Computed values

Crystal	Space group	Case	Method	Result
GePb2Si2C4Sn	P1, No. 1	+0.5% strain applied along the [001] axis	PET-MAD-S 1.6 (machine-learned potential)	elastic strain energy 0.248 meV per atom; uniaxial stress (tension positive) 0.969 GPa
UBi2O6	P-3m1	+1.5% biaxial strain in the (0001) plane	DFT (PBEsol)	elastic strain energy 4.577 meV per atom; mean in-plane stress σ∥ (positive = tensile) 3.532 GPa